hybrid DFT (HSE06) run on rhombohedral CsAuF6 (R-3m) finished: cell volume V (hexagonal axes, Z = 3) = 474.2 Å³
DFT (PBE) run on LiB6S3 (C2/m) finished: cell volume = 465.6 Å³, number of formula units Z = 4
DFT (r2SCAN) run on trigonal Zr4GaPb2N2 (P3m1) finished: conventional cell volume = 668.2 Å³, number of atoms in the cell = 36
DFT (PBE) run on cubic BaZrO3 finished: volume of the unit cell = 75.37 Å³, number of atoms in the cell = 5
DFT (PBEsol) run on monoclinic CaTiCl5 (C2/c) finished: unit-cell volume (Z = 4) = 727.5 Å³
DFT (PBEsol) run on orthorhombic Mg2Zn3S5 (Imm2) finished: unit cell volume = 409.8 Å³, number of formula units Z = 2
DFT (r2SCAN) run on trigonal K3Cl2Br (P-3m1) finished: unit-cell volume = 196.1 Å³, number of atoms in the cell = 6
DFT (r2SCAN) run on tetragonal Ca2ZnN2 (I4/mmm) finished: unit cell volume (Z = 2) = 160.7 Å³, volume per atom = 16.07 Å³
BEEF-vdW run on rhombohedral ZnLaLuSiO6 (R3) finished: volume of the conventional unit cell (hexagonal axes) = 340.9 Å³, number of atoms in the cell = 30
DFT (r2SCAN) run on cubic Rh2MnGa (Fm-3m) finished: unit cell volume (Z = 4) = 218.7 Å³
r²SCAN+U run on monoclinic Rb2BiCu3F11 (Cm) finished: cell volume (34 atoms) = 558.6 Å³
DFT (r2SCAN) run on orthorhombic CdZn3Se3Te (Imm2) finished: conventional cell volume = 820.3 Å³, number of formula units Z = 4, volume per atom = 25.63 Å³
DFT (PBEsol) run on monoclinic Cu3Sc2GaO6 (C2/m) finished: unit cell volume (24 atoms) = 289.8 Å³
rev-vdW-DF2 run on SnSe (F-43m) finished: cell volume = 304.9 Å³, number of atoms in the cell = 8
DFT (PBEsol) run on Pd2Rh2Cu (Cmcm) finished: volume of the unit cell = 270.5 Å³, number of atoms in the cell = 20
hybrid DFT (HSE06) run on triclinic ZnHg4S4Se (P1) (remark: doubtful: two programs disagree under PBEsol) finished: conventional cell volume = 253.5 Å³, number of formula units Z = 1
DFT (r2SCAN) run on Ta6Co6Si (R-3m) finished: unit-cell volume (hexagonal axes) = 556.9 Å³, number of atoms in the cell = 39, volume per atom = 14.28 Å³
hybrid DFT (HSE06) run on monoclinic Ag4Hf2S4TeSe (Cm) finished: conventional cell volume (24 atoms) = 585.3 Å³
hybrid DFT (HSE06) run on tetragonal PbS2 (I4/mcm) finished: unit cell volume (Z = 4) = 284.6 Å³
DFT (PBEsol) run on triclinic AlGa7C2O8 (P1) finished: conventional cell volume (18 atoms) = 243.2 Å³, volume per atom = 13.51 Å³
DFT (r2SCAN) run on tetragonal Cu2ZnSnS4 (P-42m) finished: unit-cell volume (8 atoms) = 158.5 Å³
DFT (r2SCAN) run on cubic Y12Rh6Bi (Im-3) finished: unit cell volume (Z = 2) = 982.3 Å³
hybrid DFT (HSE06) run on orthorhombic SbPSe (Immm) finished: volume of the conventional unit cell = 279.2 Å³, number of atoms in the cell = 12
PET-OMAD-S (machine-learned potential) run on Al2B3As5 (R3m) finished: unit cell volume (hexagonal axes) = 513.9 Å³, number of formula units Z = 3
DFT (PBEsol) run on In5AsSb4 (Imm2) finished: cell volume V (20 atoms) = 665.4 Å³
DFT (r2SCAN) run on ScFeRh14 (P4/mmm) finished: unit cell volume (Z = 1) = 223.0 Å³, volume per atom = 13.94 Å³
PET-OMat-S (machine-learned potential) run on orthorhombic Ni2Al (Pnma) finished: unit-cell volume (12 atoms) = 138.0 Å³, volume per atom = 11.50 Å³
hybrid DFT (HSE06) run on cubic ScCu4Cd (F-43m) finished: conventional cell volume = 353.6 Å³, number of formula units Z = 4
PBE+U run on orthorhombic DyGd2Pt (Pnma) finished: unit cell volume (Z = 4) = 455.8 Å³
AM05 run on MgTiF6 (Fm-3m) finished: cell volume V (Z = 4) = 461.1 Å³
r²SCAN+U+rVV10 run on monoclinic KTi2Br6 (C2/m) finished: volume of the unit cell = 568.8 Å³, number of atoms in the cell = 18
DFT (PBEsol) run on rhombohedral La2ScFeO6 (R-3) finished: unit cell volume (hexagonal axes) = 354.4 Å³, number of atoms in the cell = 30, volume per atom = 11.81 Å³